DFT results

According to DFT (r2SCAN), Cs3PO4 [I-42m] has a net magnetic moment μ of 0.00 Bohr magnetons per atom.